Computed values

| Crystal | Space group | Case | Method | Remark | Result |
|---|---|---|---|---|---|
| MgZn2BeO4 | I-42m, tetragonal | valence-band holes | HSE06+SOC | - | Seebeck coefficient (1e+18 cm⁻³ doping, 300 K) 646 uV/K; Seebeck coefficient (1e+19 cm⁻³ doping, 300 K) 448 uV/K; Seebeck coefficient (1e+20 cm⁻³ doping, 300 K) 255 uV/K; Seebeck coefficient (1e+21 cm⁻³ doping, 300 K) 103 uV/K |
| beta-Ga2O3 | C2/m, monoclinic | N-Zn pair (NO–ZnGa) | PBE0 | N_O–Zn_Ga(+6) is lower with its parts further apart; N_O–Zn_Ga(+6) may not be converged; the host may rearrange around N_O–Zn_Ga(+4) | trap level Et − Ev (6+/4+) 0.75 eV |
| CsHgTlCl6 | P312, trigonal | (11-20) slab, 3.4 Å film | DFT-PBEsol | - | calculated energy gap 2.87 eV |
| Ba12As5N2 | C2/m, monoclinic | - | r2SCAN+rVV10 | - | Vzz at the N nucleus -0.69 ×10²¹ V/m²; quadrupole asymmetry parameter for nitrogen 0.73; modulus of the nitrogen nuclear quadrupole coupling e²Qq/h 0.340 MHz; highest pure quadrupole resonance frequency of nitrogen 0.317 MHz |
| Ga2SiS | I-42d | N on S's site | DFT-HSE06 | - | trap level Et − Ev (0/1−) 0.04 eV; trap depth Ec − Et (0/1−) 2.07 eV |
| NiCu5Al4 | Cm, monoclinic | neutral Cu monovacancy (VCu) (next to 6 Al, 4 Cu and 2 Ni), 30-atom cell, from the pure elements | DFT-PBEsol | - | E_form 0.99 eV |
| PS2 | C2/m, monoclinic | - | MACE-MPA-0+D3(BJ) (machine-learned potential) | - | lowest zone-centre optic mode frequency (negative when imaginary) -168.3 1/cm |
| Na13Cd2 | P-1, triclinic | (010) slab | r2SCAN+rVV10 | - | surface energy per unit area 0.31 J m⁻² |